Formula; Space group; System; Functional; Remark; Result
Al2 La2 Ni1 Pd3; P3m1; -; r²SCAN+rVV10; -; density of states within about 0.2 eV of the Fermi level 0.573 states/eV per atom
ordered MgTe0.8S0.2; I-4m2; hole carriers; r²SCAN + SOC; -; "Seebeck coefficient at 600 K (doping 1e+18 per cm³) 631 μV/K; Seebeck coefficient at 600 K (doping 1e+19 per cm³) 434 μV/K; Seebeck coefficient at 600 K (doping 1e+20 per cm³) 252 μV/K; Seebeck coefficient at 600 K (doping 1e+21 per cm³) 109 μV/K"
Ag1 In1 Te3 Zn1; Cm; F_Te defect, on the 2a site, fractional coordinates 0.49, 0, 0.25; DFT-HSE06; -; "transition level above valence band (+1/-1) 0.72 eV; transition level below conduction band (+1/-1) 0.30 eV"
K2EuSiSe5; P21/c; -; r²SCAN+D3; -; spin moment of Eu 6.84 μB
Sr2Hf3O8; C2/m; Tm on Sr's site; r²SCAN with HSE06 band edges; "further charges may be stable; 4f levels left out"; "transition level above valence band (+1/0) 5.20 eV; transition level below conduction band (+1/0) 0.75 eV"
AuCu2GeTe4; Fmm2; -; DFT-PBEsol; -; density of states within about 0.4 eV of the Fermi level 0.423 states/eV per atom
pyrochlore LHO; Fd-3m; Hf_i defect; r²SCAN with HSE06 band edges; further charges may be stable; "transition level above valence band (+4/+3) 4.07 eV; transition level below conduction band (+4/+3) 1.91 eV; transition level above valence band (+3/+2) 4.10 eV; transition level below conduction band (+3/+2) 1.88 eV; transition level above valence band (+2/-2) 4.79 eV; transition level below conduction band (+2/-2) 1.19 eV"
Ag1 Ca3 Cu1(012) surface; Pmc2_1; -; r²SCAN+rVV10; -; surface energy 0.8 J/m2